Simulation summary

When Mg2TaVO6 in R3 (at 300 K) is calculated with r2SCAN+U, the lattice thermal conductivity is 6.8 W/(m K), the isotopically pure lattice thermal conductivity is 6.8 W/(m K), the lattice thermal conductivity in 100 nm grains is 4.1 W/(m K), the lattice thermal diffusivity is 2.3 mm²/s, the isochoric heat capacity is 2.95 MJ/(m³ K) and the heat capacity weighted anharmonic linewidth percent of frequency is 2.1. We ran r2SCAN+rVV10 with HSE06 band edges on the cubic ZrCoBi(110)/orthorhombic SiB3(010) heterointerface and found that its valence offset (film less substrate) is 0.71 eV and its conduction offset (film less substrate) is -0.18 eV.